Calculated properties

compound, space group, method, result
hexagonal AgCd, "P-6m2, no. 187", DFT-PBEsol, cell volume 36.50 Å³; number of formula units Z 1
hexagonal BP (boron phosphide), "P-6m2, no. 187", GFN1-xTB (tight binding), cell volume (2 atoms) 22.00 Å³
triclinic Hf2ZrTiO8, "P1, no. 1", RPBE, cell volume 141.8 Å³; number of formula units Z 1
rhombohedral InGa4P4Sb, "R3m, no. 160", DFT (LDA), cell volume (hexagonal axes) 668.7 Å³; number of formula units Z 3; volume per atom 22.29 Å³
monoclinic Ga(SeH)Se, "Cc, no. 9", DFT-r2SCAN, cell volume (Z = 4) 354.4 Å³
GaAlPAs, Cm, vdW-DF2, cell volume 188.8 Å³; number of formula units Z 2; volume per atom 23.61 Å³
Cd2Sn2HgTe5, P1, PET-OMAD-S (machine-learned potential), cell volume 283.3 Å³; number of formula units Z 1
tetragonal Ta2VO6, "P42/mnm, no. 136", r²SCAN+U, cell volume 209.0 Å³; number of atoms in the cell 18
cubic InTaO4 (indium tantalate), "F-43m, no. 216", DFT-HSE06, cell volume (24 atoms) 701.9 Å³; volume per atom 29.24 Å³
monoclinic Cd3Zn3S2Se4, "Cm, no. 8", DFT-r2SCAN, cell volume (24 atoms) 590.1 Å³
Ag (silver), -, DFT-r2SCAN, cell volume 69.24 Å³; number of atoms in the cell 4
orthorhombic MgZrNi2, "Immm, no. 71", mBEEF, cell volume 118.6 Å³; number of formula units Z 2; volume per atom 14.82 Å³